DFT results

## ordered Hg$_{0.2}$Cd$_{0.8}$Te (R3m), holes
HSE06 + SOC results
Seebeck coefficient at 900 K and a carrier concentration of 1e+18 cm⁻³: 469 μV/K
Seebeck coefficient at 900 K and a carrier concentration of 1e+19 cm⁻³: 368 μV/K
Seebeck coefficient at 900 K and a carrier concentration of 1e+20 cm⁻³: 186 μV/K
Seebeck coefficient at 900 K and a carrier concentration of 1e+21 cm⁻³: 76 μV/K

## TlCr(SO$_{4}$)$_{2}$ (P-3)
r2SCAN+U results
electron density-of-states effective mass: 20 m0
N$_{C}$ (300 K): 2.2e+21 cm^-3
CB1–CB2 separation within the CBM spin channel: 0.00 eV
exchange splitting between the conduction band minima of the two spin channels: 0.81 eV
effective mass of holes: 13 m0
m$_{h}$* (DOS): 14 m0

## InAl$_{3}$P$_{3}$As (Pm)
r²SCAN results
polycrystalline shear wave velocity: 3.615 km s⁻¹
Debye temperature from elastic constants: 425.6 K

## LaSnSb$_{3}$ (Pbcm)
r2SCAN+rVV10 results
average atomic basin volume of lanthanum from Bader analysis: 23.2 Å³
average atomic basin volume of tin from Bader analysis: 26.1 Å³
average atomic basin volume of antimony from Bader analysis: 32.5 Å³